Compound  Space group  Method  Unit cell volume [Å³]  Number of formula units Z
chalcopyrite zinc silicon diarsenide  #122  r²SCAN+rVV10  339.8  4